DFT results

Compound & Space group & System & Method & Remark & HSE06 adsorption energy of O [eV] & HSE06 adsorption energy difference ΔE_O* − ΔE_S* [eV] \\
\hline
tetragonal Cu2BeSnTe4 & I-42m, No. 121 & (112) surface plane & the study of adsorption in HSE06 (starting from r2SCAN+rVV10's structures) & on one of two sides that nearly tie & 0.86 & 0.473 \\